Simulation summary

formula  symmetry  system  functional  median MFP of heat-carrying phonons [nm]  thermal-conductivity-weighted median phonon group velocity [km/s]  median relaxation time τ of the heat carriers [ps]
Ba3 S7 Sb2  C2/c, monoclinic  at T = 600 K  r2SCAN+rVV10  19  1.9  7.5
Yb2O2S  P-3m1  at 300 K  DFT-r2SCAN  68  2.3  29
NaGeO(AsO4)  C2/c  at 600 K  DFT-r2SCAN  8.8  3.4  2.3
monticellite (CaMgSiO4)  -  at T = 600 K  DFT-r2SCAN  11  4.0  2.6
Ba1 Ca2 O1 Sb2 Sr1  I4mm, tetragonal  at T = 600 K  r2SCAN+rVV10  16  2.4  7.2
Ag1 Cr1 F6 Zn1  P-31c, trigonal  at T = 300 K  r2SCAN+U  6.2  1.8  3.5
Ga1 Ir1 La1 O6  P-31c, trigonal  at T = 600 K  DFT-r2SCAN  6.6  2.6  2.7
Al1 C3 Nb4  P6_3/mmc, hexagonal  at T = 300 K  DFT-r2SCAN  94  2.5  36
Na2Cr2TiS6  C2/m  at 600 K  DFT-r2SCAN  6.9  3.0  2.3
TaO(PO4)  P4/n  at 300 K  DFT-r2SCAN  32  3.1  11
Mn1 O1 Sb1 Sm1  P4/nmm, tetragonal  at T = 600 K  DFT-r2SCAN  10  2.0  5.5
Co1 H6 Li1 Rb2  P-3m1, trigonal  at T = 300 K  DFT-r2SCAN  17  2.3  7.9